Computed values

When Li2Se(110) on a Gd2O3(110) substrate is calculated with r2SCAN+rVV10, the ideal work of separation is 1.01 J m-2, the closest atomic contact across the interface is 1.81 Å and the interface dipole potential is 1.12 eV.
When TiAlN2(110) [rock salt (100)] on a KDyS2(10-14) substrate is calculated with r2SCAN+rVV10 (remark: this method failed a lab check: work of separation), the ideal work of separation is 0.65 J m-2.
We ran r2SCAN+rVV10 on Ti3InN(100) on a SiC(110) (F-43m) substrate (remark: this method failed a lab check: work of separation) and found that its ideal work of separation is 3.85 J m-2.
We ran r2SCAN+rVV10 on LaRu2(111) on a Nb(110) substrate and found that its ideal work of separation is 3.32 J m-2, its closest atomic contact across the interface is 2.36 Å and its CPD is -2.62 eV.